First-principles data

Q: What does DFT (r2SCAN) give for Ta substituting for Ti (site 1 of 3) in Ti5Rh3 (P4/mmm) (1 in 20)?
A: The electronic DOS in a window of about ±0.4 eV centered on the Fermi energy is 0.797 states/eV per atom.

Q: What does r2SCAN+rVV10 with HSE06 band edges give for α-CdP2 (100) with a tetragonal GeO2 (100) overlayer?
A: The VBO (GeO2 relative to CdP2) is -4.22 eV and the CBO (GeO2 relative to CdP2) is -2.59 eV.

Task: estimate the r2SCAN+rVV10 shifted to the HSE06 gap result for C18H20N4O4 (P1).
Answer: refractive index n (λ → ∞) 1.84, clamped-ion dielectric permittivity ε(∞) 3.37, index of refraction at 589 nm 1.96, double refraction at long wavelengths 0.445, optical birefringence at 589 nm 0.676 and absorption threshold for vertical transitions at α = 1 μm⁻¹ 3.10 eV

Task: estimate the DFT (r2SCAN) result for LaAs2P3 (#11).
Answer: threshold photon energy ħω_ib for interband absorption 0.76 eV, absorptance averaged over the solar spectrum in the opaque limit 60 %, light transmittance τ_v of a 10 nm layer 31 %, bandwidth of hyperbolic dispersion 0.00 eV and absorptive part ε_2 of the interband dielectric function averaged from 800 to 2500 nm 2.1

Task: estimate the r2SCAN + spin-orbit coupling result for hole carriers in Ga2CuAgSe4 (#82) (remark: The undoped crystal's own electrons and holes change the coefficient by 10 μV/K or more up to 10¹⁸ per cm³ at 600 K and up to 10¹⁹ at 900 K, and the second set's often at heavier doping and lower temperature too. Those values, of which some even have their sign reversed, hang on the gap, and on giving electrons and holes the same relaxation time. r2SCAN usually makes a gap too narrow. HSE06 gives these bands a gap of 1.28 eV).
Answer: peak relaxation-time-normalized power factor at 300 K 10 ×10¹⁰ W/(m K² s), peak relaxation-time-normalized power factor at 600 K 32 ×10¹⁰ W/(m K² s) and peak relaxation-time-normalized power factor at 900 K 49 ×10¹⁰ W/(m K² s)

Q: What does DFT (r2SCAN) give for HfZr3N (Pm-3m)?
A: The minimum Zr–N interatomic distance is 2.27 Å and the minimum Hf–Zr interatomic distance is 3.22 Å.

Task: estimate the r2SCAN+U result for AlFeMn2O6 (#1).
Answer: atomic volume 9.8 Å^3/atom

Q: What does r2SCAN+rVV10 give for I4/mmm MoSi2(110) on P-3m1 BaMg2As2(0001)?
A: The closest atomic contact across the interface is 2.58 Å and the interface dipole barrier is 1.17 eV.

Q: What does DFT (r2SCAN) give for PtBaAs2 (#63)?
A: The ΔE_f is -0.97 eV per atom.

Task: estimate the r2SCAN+U result for NiMgSi2O6 (#15).
Answer: largest local moment 1.72 Bohr magnetons, μ_0M_s 0.00 T and E(lowest non-FM order) − E(FM) -2 meV per magnetic atom

Q: What does DFT (r2SCAN) give for Zn2CdTe3 (#156)?
A: The ρ is 5.636 g/cc, the mean nearest-neighbour (NN) spacing is 2.680 Å, the lattice constant a is 4.407 Å, the lattice constant c is 21.93 Å and the Te-site bond length averaged over the 4 nearest neighbours is 2.715 Å.

Q: What does r2SCAN+rVV10 with HSE06 band edges give for Co substituting for Al in Al3Ba3As5 (#167) (on the 18e position, fractional coordinates 0.27, 0, 0.25)?
A: The ZPL for capture of a valence-band hole (initial charge state -2) is 1.32 eV, the relaxation energy E_rel (hole capture, initial charge -2) is 0.32 eV, the average phonon energy for hole capture in charge state -2 is 23 meV, the lower bound on the Huang–Rhys factor S for hole capture in charge state -2 is 14.0, the classical hole capture barrier from the configuration coordinate diagram (initial charge -2) is 0.76 eV and the luminescence peak if a centre of charge -2 captures a hole radiatively is 0.99 eV.

Task: estimate the DFT (r2SCAN) result for PbZr2C MAX phase.
Answer: reflectivity for light of wavelength 450 nm 47 %, reflectivity for light of wavelength 550 nm 52 %, reflectivity for light of wavelength 633 nm 49 % and reflectivity for light of wavelength 650 nm 49 %

Task: estimate the vdW-DF3-opt2 result for LaNiO2 (P4/mmm).
Answer: ΔE_f -2.38 eV per atom

Q: What does r2SCAN+rVV10 with HSE06 band edges give for the Cr interstitial in InSb (indium antimonide) (remark: further charges may be stable)?
A: The unpaired electron count at charge +1 is 5.

Task: estimate the DFT (r2SCAN) result for CsCl-type RuTi.
Answer: temperature coefficient of resistance (TCR) at 300 K 0.40 % per K, electrical resistivity at 77 K 0.47 uOhm cm, electrical resistivity ρ at 300 K of a 8 nm wire oriented along the most favourable of the three axes 26 uOhm cm, electronic mean free path λ at T = 300 K weighted by contribution to the current 38 nm, transport relaxation time τ_tr (Drude model, 300 K) 42 fs and κ_e (Wiedemann–Franz, 300 K) 140 W m-1 K-1